First-principles data

the cubic HoTe(100)/monoclinic V$_{2}$O$_{5}$(001) interface was studied in r2SCAN+rVV10 (remark: this method failed a lab check: work of separation), where its ideal work of separation equals 3.09 J/m^2.
Within DFT (r2SCAN), EuH$_{2}$O$_{4}$Si (I$\bar{4}$2d) is found to have an energy above the ground-state hull of 40 meV per atom, an atomisation energy per atom of 5.24 eV atom⁻¹ and a mass density of 4.83 g/cm^3.
a cubic Ca$_{3}$BiN(100)/cubic CaTe(100) heterostructure was studied in r2SCAN+rVV10 with HSE06 band edges, where its valence band offset (Ca$_{3}$BiN relative to CaTe) equals 1.27 eV and its conduction band offset (Ca$_{3}$BiN relative to CaTe) equals -0.0492 eV.
MnSnSb (manganese tin antimonide) (Fmmm) was studied in DFT (r2SCAN), where its unscreened free-electron (Drude) plasma energy equals 4.17 eV, its minimum unscreened plasma energy over polarizations equals 3.75 eV, its lowest plasmon energy ħω_pl equals 15.48 eV, its negative of the ratio of the real to the imaginary part of the permittivity at 633 nm equals 0.37, its fraction of incident sunlight absorbed by an opaque specimen equals 32 % and its visible light transmittance of a 10 nm film equals 15 %.